DFT results

| compound | space group | case | functional | remark | result |
|---|---|---|---|---|---|
| film of Gd3Si5 on GaN(000-1) | - | - | r2SCAN with HSE06 band edges | this method failed its lab check; 4f levels left out | φBn 0.52 eV; φBp 2.63 eV |
| Ti2NbAl9 | C2/m, No. 12 | - | DFT (r2SCAN) | - | mean atomic volume 15.7 Å³/atom |
| beta-ZnP2 | P21/c | - | HSE06 + spin-orbit coupling | - | ratio of electrical conductivity to relaxation time along the highest-conductivity axis at 900 K without doping 0.0033 ×10¹⁸ per Ω m s; second-highest principal conductivity over scattering time at 900 K without doping 0.00034 ×10¹⁸ per Ω m s; undoped electrical conductivity normalised by relaxation time τ (third principal axis, 900 K) 0.00017 ×10¹⁸ per Ω m s |
| Al4N3P | I-42m, No. 121 | - | PBEsol on HSE06 bands + spin-orbit coupling | doubtful | μh along c at 300 K 114.5 cm2/V·s |
| Ag4Te2S | C2/m | - | DFT (r2SCAN) | - | mean atomic volume 23.3 Å³/atom |
| Cu3Rh3Se8 | R-3m | - | DFT (r2SCAN) | - | bare plasma frequency ωpl 2.20 eV; √⟨v_F²⟩ 2.10 ×10⁵ m/s; product of resistivity and mean free path 23.3 ×10⁻¹⁶ Ω m²; lowest free-carrier plasma energy 1.85 eV; maximum plasma frequency 2.36 eV; product of bulk resistivity and mean free path (ρ0λ) along the optimal axis 20.4 ×10⁻¹⁶ Ω m² |
| Ti4RuIr3 | Fmmm, No. 69 | 99Ru Mössbauer resonance | DFT (r2SCAN) | - | ruthenium isomer shift referenced to metallic ruthenium -0.03 mm/s; Ru quadrupole coupling constant 0.42 mm/s; Vzz(Ru) 5.39 ×10²¹ V/m²; (Vxx − Vyy)/Vzz at the Ru site 0.34 |
| PrTbH2I4 | P-6m2, No. 187 | - | r2SCAN+rVV10 | - | formation energy per atom -1.42 eV atom⁻¹ |
| VO2 | I4/m, No. 87 | - | DFT (LDA) | - | density of electronic states g(E) within roughly 0.4 eV on either side of the Fermi level 0.520 states/eV per atom; spin polarisation near the Fermi level 79.60 %; highest spin magnetic moment among all atomic sites 0.976 Bohr magnetons |
| HfNb2In | P4/mmm, No. 123 | - | DFT (r2SCAN) | - | mean atomic volume 19.6 Å³/atom |
| GeSi2 | P-3m1, No. 164 | +3% (0001) biaxial strain, out-of-plane dimension fixed | evGW0@r2SCAN | - | computed lowest direct bandgap 1.335 eV |
| rock-salt YTe | Fm-3m, No. 225 | - | r2SCAN+rVV10 | - | unscreened plasma energy of the conduction electrons 5.89 eV; lowest plasmon frequency 16.10 eV; −ε′/ε″ (633 nm) 0.82; solar-weighted absorptance of an optically thick sample 41 %; visible light transmittance of a 10 nm film 77 %; average interband dielectric loss factor ε″ over the 800–2500 nm band 2.0 |